Computed values

With DFT (PBEsol), we obtain for rhombohedral Ru4Ge3Si (R3, no. 146) a unit cell volume (hexagonal axes, 24 atoms) of 331.2 Å³ and a volume per atom of 13.80 Å³. Calculations on tetragonal Ir4CoAl5 (P4/mmm, no. 123) with r2SCAN meta-GGA yield a unit cell volume of 130.3 Å³ and a number of atoms in the cell of 10. With r2SCAN meta-GGA, we obtain for LaYO2(O2) (Cm) a volume of the conventional unit cell (12 atoms) of 169.7 Å³. With r2SCAN+SOC, we obtain for trigonal NbVInC (P-3m1, no. 164) a conventional cell volume (8 atoms) of 117.1 Å³ and a volume per atom of 14.64 Å³. Calculations on monoclinic Zr3Ti3C2N4 (Cm, no. 8) with PET-MAD-S 1.6 (machine-learned potential) yield a cell volume of 266.7 Å³ and a number of formula units Z of 2. With PBEsol+U, we obtain for CaSb2TiO6 (R3) a unit cell volume (hexagonal axes) of 416.4 Å³, a number of formula units Z of 3 and a volume per atom of 13.88 Å³. With PBE+D3(BJ), we obtain for monoclinic W2MoS4Se2 (Cm, no. 8) a unit cell volume of 329.0 Å³ and a number of formula units Z of 2. With MACE-MPA-0 (machine-learned potential), we obtain for tetragonal CoNiZn2 (I4/mmm, no. 139) a volume of the conventional unit cell (8 atoms) of 96.95 Å³. With r2SCAN meta-GGA, we obtain for Sc3Au2Cu (P4/mmm) a volume of the unit cell (6 atoms) of 111.5 Å³. Calculations on cubic molybdenum(IV) oxide (Pa-3, no. 205) with MACE-MPA-0 (machine-learned potential) yield a cell volume (Z = 4) of 136.0 Å³ and a volume per atom of 11.33 Å³. With r2SCAN meta-GGA, we obtain for monoclinic In8SbPAs6 (Cm, no. 8) a volume of the unit cell of 926.2 Å³, a number of formula units Z of 2 and a volume per atom of 28.94 Å³. With r2SCAN meta-GGA, we obtain for MnP-type platinum monogermanide a unit cell volume (8 atoms) of 131.4 Å³. Calculations on Na2Nb4O11 (Cc) with r2SCAN meta-GGA yield a conventional cell volume of 826.9 Å³, a number of atoms in the cell of 68 and a volume per atom of 12.16 Å³. Calculations on LuTaO4 (Pmn21) with DFT (PBEsol) yield a unit cell volume (12 atoms) of 251.5 Å³ and a volume per atom of 20.96 Å³. Calculations on ullmannite-type IrSbS with HSE06 hybrid DFT yield a volume of the unit cell of 219.8 Å³ and a number of formula units Z of 4. With DFT (PBEsol), we obtain for orthorhombic RuNiCu (Imm2, no. 44) a cell volume of 70.95 Å³ and a number of atoms in the cell of 6. With PET-OMat-S (machine-learned potential), we obtain for orthorhombic SrPd2B2 (Fddd, no. 70) a cell volume (40 atoms) of 652.2 Å³. With r2SCAN+rVV10, we obtain for monoclinic chlorine monofluoride (Cm, no. 8) a cell volume (Z = 10) of 414.4 Å³. Calculations on hexagonal LaPt2In (P63/mmc, no. 194) with r2SCAN meta-GGA yield a unit-cell volume (8 atoms) of 176.3 Å³ and a volume per atom of 22.04 Å³. With MACE-MPA-0 (machine-learned potential), we obtain for hexagonal TaRu3 (P63/mmc, no. 194) a conventional cell volume (8 atoms) of 119.2 Å³. With PET-OMAD-S (machine-learned potential), we obtain for rhombohedral GeSi7 (R3, no. 146) a cell volume (hexagonal axes) of 438.1 Å³ and a number of formula units Z of 3. Calculations on orthorhombic PdAu7 (Cmmm, no. 65) with EAM (force field) yield a unit cell volume (Z = 2) of 267.0 Å³. Calculations on tetragonal BaLaF5 (P4/mmm, no. 123) with SevenNet-l3i5 (machine-learned potential) yield a cell volume V of 113.2 Å³ and a number of atoms in the cell of 7. With DFT (PBEsol), we obtain for ThTe2 (Pnma) a volume of the unit cell (12 atoms) of 364.0 Å³ and a volume per atom of 30.33 Å³. With SevenNet-l3i5 (machine-learned potential), we obtain for tetragonal SnPbS2 (P4/mmm, no. 123) a volume of the unit cell of 103.9 Å³ and a number of formula units Z of 1. Calculations on ZrMn4In8 (I4/mmm) with DFT (PBE) yield a volume of the conventional unit cell (26 atoms) of 524.9 Å³. Calculations on L11 PtCu (R-3m) with SevenNet-0 (machine-learned potential) yield a volume of the unit cell (hexagonal axes, Z = 3) of 84.25 Å³. With r2SCAN meta-GGA, we obtain for hexagonal KCuS (P-6m2, no. 187) a conventional cell volume (Z = 1) of 64.57 Å³. With DFT (PBEsol), we obtain for rhombohedral Na3Ag3Bi2 (R-3m, no. 166) a cell volume V (hexagonal axes, Z = 3) of 616.1 Å³ and a volume per atom of 25.67 Å³. With r2SCAN meta-GGA, we obtain for tetragonal Si2BAs (I-42d, no. 122) a unit cell volume of 259.7 Å³ and a number of formula units Z of 4. Calculations on cubic Nb6PbBi (Pm-3, no. 200) with r2SCAN meta-GGA yield a unit-cell volume (Z = 1) of 153.4 Å³. With r2SCAN meta-GGA, we obtain for tetragonal BaCu4O4 (P4/nbm, no. 125) a unit-cell volume (18 atoms) of 266.2 Å³.